LaAgO2 (P63/mmc), at 600 K
functional: DFT (r2SCAN)
median mean free path of heat carriers: 37 nm
median velocity of the phonons responsible for heat conduction: 2.5 km/s
thermal-conductivity-weighted median phonon lifetime: 14 ps

gamma-Mg₂SiO₄, at 300 K
functional: DFT (r2SCAN)
median mean free path of heat carriers: 61 nm
median velocity of the phonons responsible for heat conduction: 5.8 km/s
thermal-conductivity-weighted median phonon lifetime: 10 ps

Ta2GaC MAX phase (P63/mmc), at 600 K
functional: DFT (r2SCAN)
median mean free path of heat carriers: 21 nm
median velocity of the phonons responsible for heat conduction: 2.2 km/s
thermal-conductivity-weighted median phonon lifetime: 10 ps

Cr1 O4 Pd1 (Cmmm), at 600 K
functional: DFT (r2SCAN)
median mean free path of heat carriers: 20 nm
median velocity of the phonons responsible for heat conduction: 4.1 km/s
thermal-conductivity-weighted median phonon lifetime: 4.4 ps

Br5 La2 (P2₁/m), at 300 K
functional: r2SCAN+rVV10
median mean free path of heat carriers: 23 nm
median velocity of the phonons responsible for heat conduction: 1.6 km/s
thermal-conductivity-weighted median phonon lifetime: 13 ps

inverse spinel Zn₂SnO₄ (Imma), at 600 K
functional: DFT (r2SCAN)
median mean free path of heat carriers: 56 nm
median velocity of the phonons responsible for heat conduction: 3.3 km/s
thermal-conductivity-weighted median phonon lifetime: 13 ps

beta-ZrSi (Cmcm), at 300 K
functional: DFT (r2SCAN)
median mean free path of heat carriers: 130 nm
median velocity of the phonons responsible for heat conduction: 3.9 km/s
thermal-conductivity-weighted median phonon lifetime: 25 ps

orthorhombic SiS₂, at 600 K
functional: r2SCAN+rVV10
median mean free path of heat carriers: 13 nm
median velocity of the phonons responsible for heat conduction: 6.5 km/s
thermal-conductivity-weighted median phonon lifetime: 2.0 ps